Within DFT-r2SCAN, InGaB2P4 (space group P1) is found to have a hole mass (harmonic mean over directions) of 0.244 m_e and an energy relative to the Amm2 order of -6.864 meV/atom. ZrPt2S5Se (space group Cm) was studied in rVV10, where its lowest optical phonon at the zone centre (negative if imaginary) equals 48.88 cm⁻¹. KCu2InF8 (space group I422) was studied in DFT-r2SCAN, where its energy above hull equals 32 meV/atom, its cohesive energy equals 3.87 eV/atom and its density equals 4.63 g/cm³. Within r²SCAN+rVV10, a film of hexagonal Co(10-11) on cubic CaO(100) (remark: this method failed a lab check: work of separation) is found to have a work of separation of 1.06 J/m². Within DFT-r2SCAN, ScZr2NiIr2Al3 (space group Amm2) is found to have an interband ε2 (3 eV) of 16 and an interband ε2 (5 eV) of 9.5. Cu3Au2Zn3 (space group Pmmm) was studied in DFT-r2SCAN, where its mean interband ε2 from 800 to 2500 nm equals 14. Sn2SCl2 (space group P21/m) was studied in r²SCAN+rVV10, where its calculated least direct gap equals 1.91 eV and its calculated band gap with spin-orbit coupling equals 1.64 eV. Within r²SCAN+D3(BJ)+SOC, Zr2AuAg (space group I4/mmm) is found to have a density of states within about 0.4 eV of the Fermi level of 0.913 states/eV per atom.